First-principles data

| compound | space group | system | method | remark | result |
|---|---|---|---|---|---|
| Bi₈Ni₃Sr₄ | P-4m2, No. 115 | - | r2SCAN+rVV10 | - | energy above hull 94 meV/atom; cohesive energy 3.35 eV/atom; states at Fermi level 0.60 per eV per atom; unenhanced Sommerfeld coefficient 21.3 mJ/(mol K²); density 8.41 g/cm³; formation energy with spin-orbit coupling -0.481 eV/atom |
| MnTi₃ | Immm, No. 71 | - | r2SCAN, harmonic | - | ratio of the lowest phonon gap's upper edge to its lower (1 if there is no gap) by r2SCAN 1; zero-point energy by r2SCAN 38.9 meV per atom; vibrational entropy at 298 K by r2SCAN 108.4 J/(mol K) |
| Ba6Sr16Ca7 | I4/mmm | - | r²SCAN | - | energy above hull 58 meV/atom; cohesive energy 1.87 eV/atom; states at Fermi level 1.01 per eV per atom; unenhanced Sommerfeld coefficient 68.7 mJ/(mol K²); density 2.45 g/cm³ |
| VHfSb | I4/mmm, No. 139 | +1% biaxial strain parallel to (110), zero out-of-plane strain | PBEsol+DMFT | doubtful: differences from other cells or methods may come from unequal k-meshes, smearings or other settings | electronic heat capacity coefficient γ 4.230 mJ/(mol K²) |